## monoclinic Ti₃Si₅C₈ (Pm), V_C× center (site 6 of 8), 32-atom cell
r²SCAN results
mean outward shift of the defect site's first shell of neighbours: -0.086 Å
largest shift of a host atom: 0.114 Å